compound	symmetry	system	functional	remark	work function [eV]
MnCuAl2	P4/mmm	(110) surface	r2SCAN meta-GGA	-	4.54
C14 YMg<sub>2</sub>	-	(10-11) slab, top layer Y, then YMg	r2SCAN meta-GGA	-	3.24
Nb2MnPd	P4/mmm	(110) surface, 8.1 Å film	GGA-PBEsol	-	4.35
V<sub>5</sub>Te<sub>8</sub>	C2/m	(001) slab, top layer half a layer of V, then Te	r2SCAN+rVV10	-	5.14
CdSn<sub>2</sub>Sb<sub>2</sub>	R-3m	(0001) slab	r2SCAN+rVV10	-	4.92
PuPd	Pnma	(001) surface, ending in PuPd over PuPd	r2SCAN meta-GGA	-	2.97
CaAg2ZnF8	C2/m	(010) surface, 10.3 Å film	HSE03	-	7.66
La21Mn8Sn7C12	Fm-3m	(111) surface, ending in Mn over 3 C	r2SCAN meta-GGA	-	2.90
Re<sub>8</sub>OsSiAs<sub>20</sub>	C2/m	(110) slab	r2SCAN+rVV10	-	4.88
Hf<sub>2</sub>Co	I4/mcm	(101) slab	r2SCAN meta-GGA	-	3.86
Ir<sub>2</sub>In<sub>3</sub>	P-3m1	(0001) slab	r2SCAN meta-GGA	-	4.37
Ho5Mg24	I-43m	(110) surface, ending in 2 Mg over HoMg2	r2SCAN meta-GGA	-	3.48
HoNiAl2	Cmcm	(100) surface, ending in HoNiAl2 over HoNiAl2	r2SCAN meta-GGA	-	4.21
Zr3Re5Os	R-3	(11-20) surface	r2SCAN meta-GGA	-	3.88
Hf3InB	Pm-3m	(100) surface, ending in Hf2B over HfIn	r2SCAN meta-GGA	-	4.39
MnNiP	P-62m	(11-21) slab, top layer NiP, then Mn	r2SCAN meta-GGA	-	4.57
La<sub>2</sub>InTe	Fm-3m	(110) slab	r2SCAN meta-GGA	-	3.46
Ti<sub>4</sub>Os<sub>5</sub>Ge	P2<sub>1</sub>/m	(30-1) slab	r2SCAN meta-GGA	-	4.70
AgSn<sub>2</sub>Bi	P2<sub>1</sub>/m	(100) slab, thickness t = 7.9 Å	WC	-	4.07
Ca<sub>4</sub>In<sub>3</sub>	R-3	(11-20) slab, thickness t = 14.5 Å	r2SCAN+D3(BJ)	-	2.91
ε-Fe<sub>5</sub>Al<sub>8</sub>	-	(211) slab, top layer Fe<sub>2</sub>Al<sub>2</sub>, then Al	r2SCAN meta-GGA	-	4.11
FeCo<sub>2</sub>B	Pnma	(111) slab	r2SCAN meta-GGA	-	4.48
TaW2B4	Immm	(017) surface	r2SCAN meta-GGA	-	4.42
FeIn<sub>2</sub>S<sub>4</sub>	I-42m	(101) slab, thickness t = 9.9 Å	GGA-PBEsol	-	4.97
Zr<sub>2</sub>RuGa<sub>3</sub>	P6<sub>3</sub>/mmc	(10-10) slab, thickness t = 13.5 Å	vdW-DF3-opt2	-	3.91
LiCaO	P4/nmm	(210) slab	r2SCAN meta-GGA	-	2.40
ScNiSn	Pnma	(100) slab, without spin polarization	r2SCAN meta-GGA	-	2.93
K2NiF4-type Ba<sub>2</sub>RuO<sub>4</sub>	-	(001) slab	r2SCAN meta-GGA	-	1.75
Ti<sub>3</sub>SiN	Cmcm	(011) slab	r2SCAN+rVV10	-	3.82
Ta2Nb	-	(10-10) film, about 12 Å thick ({211} on the underlying cubic axes), with V for the outermost Ta	r2SCAN meta-GGA	doubtful	3.98
Mn<sub>2</sub>CoAl	P4<sub>2</sub>/mnm	(210) slab	r2SCAN meta-GGA	-	3.98
CaUSb2	R-3m	(10-14) surface	r2SCAN meta-GGA	-	4.20